Calculated properties

Within DFT-r2SCAN, CdGa$_{2}$Se$_{2}$ in R-3m, #166 is found to have a volume of the conventional unit cell (hexagonal axes) of 412.7 Å³ and a number of atoms in the cell of 15.